Computed values

compound & space group & functional & result \\
\hline
2H-WSe2 & P63/mmc & rVV10 & cell volume 128.9 Å³; number of atoms in the cell 6 \\
Zr2RuSi2 & Immm & PBEsol & cell volume (Z = 2) 164.1 Å³ \\
Cd2SnGeP4 & Aem2 & SG4 & conventional cell volume 753.4 Å³; number of formula units Z 4 \\
TaSr$_{4}$O$_{6}$ & I4/mcm, #140 & r2SCAN & unit-cell volume 1390 Å³; number of atoms in the cell 88 \\